First-principles data

Crystal	Symmetry	Case	Method	Defect's formation energy in mid-gap, under the growth that favours it [eV]	Interstitial's formation energy in mid-gap, from its element [eV]
MgAl2GeN4	I-42m	S in an interstitial position	the study of a defect (r2SCAN, against HSE06's band edges)	8.11	5.63